Q: What does DFT (r2SCAN) give for the O 1s core level of Ba₃SiO₅ (I4/mcm) (reference: IrO2, in space group 136)?
A: The binding energy relative to the valence band maximum is 528.72 eV, the chemical shift of the core level is -1.28 eV, the core-level shift in the initial-state approximation is -3.20 eV and the final-state contribution to the core-level shift is 1.93 eV.

Q: What does hybrid DFT (HSE06) give for KNpH₂Br₈ (P1̄)?
A: The calculated Eg (direct) is 1.94 eV.

Q: What does DFT (r2SCAN) give for K₇N₁₂Cl (R3̄)?
A: The EFG tensor eigenvalue Vzz for Cl is -1.13 ×10²¹ V/m², the asymmetry parameter of the electric field gradient at Cl is 0.00, the magnitude of the Cl quadrupole coupling constant is 2.24 MHz and the highest-frequency Cl NQR line is 1.12 MHz.

Task: estimate the GAM result for ZnPbSn₂P₃Sb (P1) (+1% biaxial strain in (100), no Poisson relaxation) (remark: doubtful: the gap is so narrow that the bands may be crossed or inverted).
Answer: calculated electronic band gap 0.11 eV